First-principles data

Task: estimate the r2SCAN result for ilmenite-type ZnGeO3 (R-3) (remark: without LO-TO splitting).
Answer: highest-frequency Γ mode without LO–TO splitting 708 cm⁻¹